Calculated properties

1. rhombohedral Li-Zn-Al-Sn compound Li12Zn3Al3Sn2 [R3m, #160]: r²SCAN, for the best-conducting or the mean polarisation (remark: above a zero of ε1 at 1.88 eV that is too damped to count) lowest plasmon energy (best-conducting or mean polarization) 12.52 eV